Ti17CrAl6 in Amm2 was studied in r2SCAN, where its cell volume V equals 794.4 Å³, its number of atoms in the cell equals 48 and its volume per atom equals 16.55 Å³.
Within r²SCANh, α-NaFeO2 is found to have a cell volume V (hexagonal axes) of 125.8 Å³ and a number of atoms in the cell of 12.
Within TM, KScBi2O6 in R3 is found to have a cell volume V (hexagonal axes) of 451.5 Å³ and a number of formula units Z of 3.
AlRhF6 in R-3 was studied in r2SCAN, where its cell volume V (hexagonal axes) equals 266.0 Å³ and its number of atoms in the cell equals 24.
Within PBEsol, L12 Ni3Pd is found to have a cell volume V of 46.12 Å³, a number of atoms in the cell of 4 and a volume per atom of 11.53 Å³.
Within r²SCAN+rVV10, ordered Cs0.2Rb0.8Br in Cmcm is found to have a cell volume V (40 atoms) of 1712 Å³ and a volume per atom of 42.80 Å³.
Within PBEsol, Pb2Sn2MgCdTe6 in C2 is found to have a cell volume V (24 atoms) of 725.0 Å³.
BaHfP2 in R-3m was studied in HSE06, where its cell volume V (hexagonal axes) equals 294.0 Å³ and its number of formula units Z equals 3.
C10H15N3S8 in P1 was studied in r²SCAN+D3(BJ), where its cell volume V (36 atoms) equals 457.0 Å³ and its volume per atom equals 12.69 Å³.
Within PW91, ordered Cd0.5Zn0.5Se in P3m1 is found to have a cell volume V (4 atoms) of 107.5 Å³.
MgCd2ZnSb4 in Pc was studied in HSE06, where its cell volume V equals 446.9 Å³, its number of formula units Z equals 2 and its volume per atom equals 27.93 Å³.
Ta8WRe3Au12 in P4mm was studied in r2SCAN, where its cell volume V equals 413.8 Å³ and its number of atoms in the cell equals 24.
Ni4ZnGaN2 in P-6m2 was studied in HSE06, where its cell volume V equals 83.83 Å³, its number of formula units Z equals 1 and its volume per atom equals 10.48 Å³.
MgS in F-43m was studied in HSE06, where its cell volume V equals 181.6 Å³, its number of formula units Z equals 4 and its volume per atom equals 22.70 Å³.
RbBaBiF6 in P3 was studied in r²SCAN+U, where its cell volume V (9 atoms) equals 155.1 Å³ and its volume per atom equals 17.23 Å³.
Cu3Au-type MnPt3 was studied in HSE12s, where its cell volume V (4 atoms) equals 60.55 Å³.
KLiTa2O6 in C2 was studied in SevenNet-l3i5 (machine-learned potential), where its cell volume V (20 atoms) equals 285.7 Å³ and its volume per atom equals 14.29 Å³.
MoBe12 in I4/mmm was studied in r2SCAN, where its cell volume V (Z = 2) equals 218.1 Å³.
InGa5BSb7 in R3m was studied in HSE12s, where its cell volume V (hexagonal axes, 42 atoms) equals 1181 Å³ and its volume per atom equals 28.13 Å³.
Within r²SCAN+rVV10, AgC6F5 in P-1 is found to have a cell volume V of 642.2 Å³ and a number of atoms in the cell of 48.
ZrO2 in P3121 was studied in rigid-ion Morse (force field), where its cell volume V equals 250.3 Å³ and its number of atoms in the cell equals 9.
Pd3AgSn in R3m was studied in PET-OMat-S (machine-learned potential), where its cell volume V (hexagonal axes, 15 atoms) equals 265.1 Å³.
Within r2SCAN, ScZnAlO4 in R3m is found to have a cell volume V (hexagonal axes) of 226.4 Å³ and a number of formula units Z of 3.
PdIr3Ge2Si2 in Pm was studied in PBE, where its cell volume V (Z = 1) equals 123.3 Å³ and its volume per atom equals 15.41 Å³.
CsTaTe3 in P63/mmc was studied in SevenNet-0 (machine-learned potential), where its cell volume V equals 387.6 Å³, its number of atoms in the cell equals 10 and its volume per atom equals 38.76 Å³.
Within MACE-MPA-0 (machine-learned potential), Pb2HfTiO6 in P4mm is found to have a cell volume V of 139.6 Å³ and a number of formula units Z of 1.
Within r2SCAN, La2C2Se in C2/c is found to have a cell volume V of 438.4 Å³, a number of formula units Z of 4 and a volume per atom of 21.92 Å³.
Within revPBE+D3, AgIO3 in Pca21 is found to have a cell volume V (40 atoms) of 622.0 Å³.
Within r2SCAN, ZnAs2 in P21/c is found to have a cell volume V (Z = 8) of 558.5 Å³.
Sn4RuP4 in P1 was studied in r2SCAN, where its cell volume V (9 atoms) equals 199.1 Å³ and its volume per atom equals 22.12 Å³.
KNaCd2Bi2 in P4mm was studied in HSE06, where its cell volume V equals 193.5 Å³ and its number of formula units Z equals 1.
Pb2SeTe in P3m1 was studied in PET-MAD-S 1.6 (machine-learned potential), where its cell volume V equals 161.9 Å³ and its number of formula units Z equals 1.